First-principles data

MnFeSiO4 in Pnma | Boltzmann equation in r²SCAN+U (remark: without scattering by spins) | ratio of the lattice thermal conductivity in r2SCAN+U at 300 K in the best direction to that in the worst 2.04 | lattice thermal conductivity in r2SCAN+U at 300 K in the worst direction 2.31 W/(m K) | mean lattice thermal conductivity at 300 K by the Boltzmann equation in r2SCAN+U 3.81 W/(m K)